Calculated properties

ordered Zr0.75Ti0.25Zn (space group P4/mmm) was studied in r2SCAN, where its zz component of the Ti electric-field-gradient tensor in its principal axis system equals 0.38 ×10²¹ V/m², its η_Q(Ti) equals 0.45, its absolute value of the nuclear quadrupole coupling constant of titanium equals 2.29 MHz and its max. NQR freq. (Ti) equals 0.481 MHz.

Within HSE06, Cu6 Mg4 Pd1 Pt1 (space group R-3m) (superlattice, 1/1 stacking) is found to have a calculated energy band gap of 0.00 eV.

Eu1 Sr2 Te3 (space group P-3m1) was studied in r2SCAN+rVV10, where its hull distance equals 5 meV atom⁻¹, its cohesive energy (E_coh) equals 4.31 eV per atom, its ρ_calc equals 5.42 g/cm3 and its heat of formation with spin-orbit effects included equals -2.003 eV per atom.

Within r2SCAN+rVV10, Al1 K2 Na1 P2 (space group Ibam) (T = 300 K) is found to have a phonon thermal conductivity along the a axis of 3.0 W m-1 K-1, a κ_L along b of 1.9 W m-1 K-1 and a lattice thermal conductivity along the c axis of 4.2 W m-1 K-1.

Within r2SCAN, Al2 As2 K1 Na1 O9 (space group Pnma) is found to have an Al a-axis RMS displacement at 298 K of 0.067 Å, a √⟨u_b²⟩ of Al at 298 K of 0.065 Å, a root mean square atomic displacement (Al, ∥ c, 298 K) of 0.092 Å, an As a-axis RMS displacement at 298 K of 0.072 Å, a √⟨u_b²⟩ of As at 298 K of 0.073 Å and a root mean square atomic displacement (As, ∥ c, 298 K) of 0.079 Å.

La12Ni6Au (space group Im-3) was studied in r2SCAN, where its ε_2^inter(3 eV) equals 12 and its ε_2^inter(5 eV) equals 5.8.

Within r2SCAN, Sc2SnAs (space group Cmcm) is found to have an ε_2^inter(0.5 eV) of 23, an ε_2^inter(0.75 eV) of 15, an ε_2^inter(1 eV) of 13, an ε_2^inter(1.25 eV) of 14, an ε_2^inter(1.5 eV) of 13 and an ε_2^inter(2 eV) of 16.

Within HSE06, Ba17 Cr12 S36 Sr1 (space group C2) is found to have a ΔE_f of -1.73 eV per atom.

Ba3 Ca1 Ir1 O6 (space group R-3c) was studied in r2SCAN, where its calculated minimum vertical gap between the valence and conduction bands equals 0.21 eV.

Mg1 Mo1 O6 Ta1 (space group P42nm) was studied in r2SCAN+U, where its bulk/shear modulus ratio equals 1.99, its longitudinal wave speed c_L equals 7.05 km/s, its shear wave velocity equals 3.87 km/s, its average elastic wave velocity v_m equals 4.32 km/s, its Debye temperature equals 574 K and its κ_ph,min equals 1.6 W m-1 K-1.

Within r2SCAN+rVV10, cubic LaAlO3(110) on a monoclinic Nb2O5(100) substrate is found to have a work of separation of 1.47 J m⁻², a shortest nearest-neighbour distance across the interface of 1.88 Å and an interface dipole potential step ΔV of -1.01 eV.

Within PBE0, C on O's site next to interstitial K in α-quartz SiO2 (space group P3221) is found to have a (+/0) CTL above the VBM of 3.80 eV and a (0/-) CTL above the VBM of 4.58 eV.